DFT results

## GaAlTeS (P3m1)
r²SCAN+rVV10 results
unit cell volume: 104.4 Å³
number of formula units Z: 1
volume per atom: 26.09 Å³